DFT results

## PaSc₂K₂S₆ (C2/m, monoclinic)
r²SCAN+rVV10 results
electron density of states mass: 1.8 m_e
effective density of conduction states at 300 K: 6e+19 per cm³
distance to the next conduction band of its spin: 0.09 eV
distance to the conduction bottom of the other spin: 0.09 eV
hole mass: 27 m_e
hole density of states mass: 8.8 m_e

## In₂MgBr₃Cl (Immm, orthorhombic)
r²SCAN+rVV10 results
electron density of states mass: 1.3 m_e
effective density of conduction states at 300 K: 3.5e+19 per cm³
distance to the next conduction band: 0.71 eV
hole mass: 0.78 m_e
hole density of states mass: 1.6 m_e
effective density of valence states at 300 K: 5.1e+19 per cm³

## K2Co3ScF12 (C2/m)
r²SCAN+U results
electron density of states mass: 12 m_e
effective density of conduction states at 300 K: 1e+21 per cm³
distance to the next conduction band of its spin: 0.04 eV
hole mass: 7.8 m_e
hole density of states mass: 11 m_e
effective density of valence states at 300 K: 9e+20 per cm³

## Tl₂AsCl₅ (I4mm, tetragonal)
r²SCAN+rVV10 results
electron density of states mass: 1.8 m_e
effective density of conduction states at 300 K: 6.1e+19 per cm³
distance to the next conduction band: 0.88 eV
hole mass: 2.5 m_e
hole density of states mass: 2.6 m_e
effective density of valence states at 300 K: 1.1e+20 per cm³

## BaB₂S₆ (Cmce, orthorhombic)
DFT-r2SCAN results
electron density of states mass: 2.7 m_e
effective density of conduction states at 300 K: 1.1e+20 per cm³
distance to the next conduction band: 0.09 eV
hole mass: 0.97 m_e
hole density of states mass: 0.96 m_e
effective density of valence states at 300 K: 2.4e+19 per cm³

## Sc₂K₂P₂O (I4/mmm, tetragonal)
DFT-r2SCAN results
electron density of states mass: 1.1 m_e
effective density of conduction states at 300 K: 2.8e+19 per cm³
distance to the next conduction band: 1.32 eV
hole mass: 1.0 m_e
hole density of states mass: 2.9 m_e
effective density of valence states at 300 K: 1.3e+20 per cm³

## NiFeTa4O12 (Cmmm)
r²SCAN+U results
electron density of states mass: 3.3 m_e
effective density of conduction states at 300 K: 1.5e+20 per cm³
distance to the next conduction band of its spin: 0.03 eV
hole mass: 18 m_e
hole density of states mass: 17 m_e
effective density of valence states at 300 K: 1.7e+21 per cm³

## Ba3TeS2 (Immm)
r²SCAN+rVV10 results
electron density of states mass: 0.89 m_e
effective density of conduction states at 300 K: 2.1e+19 per cm³
distance to the next conduction band: 0.41 eV
hole mass: 0.74 m_e
hole density of states mass: 0.87 m_e
effective density of valence states at 300 K: 2.1e+19 per cm³